Task: estimate the PBE+D4 result for tetragonal KLaBi (space group I4/mmm, #139).
Answer: cell volume V (Z = 4) 485.4 Å³ and volume per atom 40.45 Å³